Q: What does Boltzmann equation in PET-MAD, on a structure that the potential relaxed and DFT didn't give for LiHg2GaSe4 in I-42m, no. 121 (temperature: 300)?
A: The mean lattice thermal conductivity κL at 300 K (BTE, machine learning potential) is 0.73 W/m·K, the average isotopically pure lattice thermal conductivity at 300 K (BTE, machine-learning potential) is 0.73 W/m·K, the average phonon linewidth-to-frequency ratio at 300 K from the Boltzmann transport equation with a machine-learned interatomic potential is 6.55 %, the ratio of coherences' conductivity κC to total lattice thermal conductivity at 300 K (Boltzmann equation, machine-learned force field) is 12.61 %, the fractional four-phonon scattering rate Γ4/Γ_tot of heat-carrying phonons at 300 K from the Boltzmann transport equation (BTE) using an ML interatomic potential is 37.2 % and the phonon mean free path at 50% cumulative lattice thermal conductivity at 300 K (BTE, machine-learning potential) is 19.5 nm.

Q: What does phonons at Γ and the response to a field (r2SCAN+D4) give for HfI2 in P63/mmc (temperature: 600, bands: hse06, carriers: electrons, doping: 19)?
A: The static permittivity entered in the AMSET transport calculation is 10.8 and the effective POP energy is 22 meV.